DFT results

At the r²SCAN+rVV10 level, RbAgS₃ (rubidium silver sulfide) (C2/c) shows a ΔE_hull of 57 meV per atom, an atomisation energy per atom of 3.15 eV per atom and a crystallographic density Dx of 3.71 g/cm3.
According to DFT-r2SCAN, AgMgF₃ (silver magnesium fluoride) (R3̄) has a ΔE_hull of 46 meV per atom, an atomisation energy per atom of 4.17 eV per atom and a crystallographic density Dx of 4.71 g/cm3.
According to r²SCAN+rVV10, Fr₄AuCl₃ (francium gold chloride) (Cmmm) has a ΔE_hull of 66 meV per atom, a crystallographic density Dx of 5.53 g/cm3 and a ΔHf (incl. SOC) of -1.692 eV per atom.
According to r²SCAN+rVV10, BaCu₂SnSeS₃ (P1) has a ΔE_hull of 34 meV per atom, an atomisation energy per atom of 4.15 eV per atom, a crystallographic density Dx of 4.78 g/cm3 and a ΔHf (incl. SOC) of -0.915 eV per atom.
At the DFT-r2SCAN level, Cs₂Pu₂O₇ (cesium plutonium oxide) (C2/m) shows a ΔE_hull of 0.0 meV per atom, an atomisation energy per atom of 5.12 eV per atom and a crystallographic density Dx of 6.81 g/cm3.
According to r²SCAN+rVV10, MgH10As4O16 (P-1) has a ΔE_hull of 10 meV per atom, an atomisation energy per atom of 4.01 eV per atom and a crystallographic density Dx of 3.10 g/cm3.
At the r²SCAN+U level, Rb2NpI4Cl2 (C2/m) shows a ΔE_hull of 42 meV per atom and a crystallographic density Dx of 4.43 g/cm3.
According to r²SCAN+rVV10, Rb₂Y₂SeS₃ (P3m1) has a ΔE_hull of 5 meV per atom, an atomisation energy per atom of 4.93 eV per atom and a crystallographic density Dx of 3.93 g/cm3.
According to r²SCAN+rVV10, K₂Y₂HfTe₆ (potassium yttrium hafnium telluride) (C2/m) has a ΔE_hull of 31 meV per atom, an atomisation energy per atom of 4.38 eV per atom, a crystallographic density Dx of 5.02 g/cm3 and a ΔHf (incl. SOC) of -1.440 eV per atom.
According to r²SCAN+rVV10, CaAu₂SnS₄ (calcium gold tin sulfide) (I222) has a ΔE_hull of 90 meV per atom, an atomisation energy per atom of 3.95 eV per atom, a crystallographic density Dx of 5.81 g/cm3 and a ΔHf (incl. SOC) of -0.737 eV per atom.
At the r²SCAN+U level, Li₅CoF₈ (lithium cobalt fluoride) (Cmmm) shows a ΔE_hull of 30 meV per atom and a crystallographic density Dx of 3.08 g/cm3.
According to DFT-r2SCAN, ZnSe₂O₅ (C2/c) has a ΔE_hull of 7 meV per atom, an atomisation energy per atom of 3.60 eV per atom and a crystallographic density Dx of 4.70 g/cm3.